Computed values

Compound & Space group & System & Functional & Average DOS within approximately ±0.2 eV of the Fermi level [states/eV per atom] \\
\hline
Cu$_{2}$Li$_{2}$Pd & R$\bar{3}$m & constrained to the PdCu$_{2}$Zn$_{2}$ lattice & DFT-r2SCAN & 0.248 \\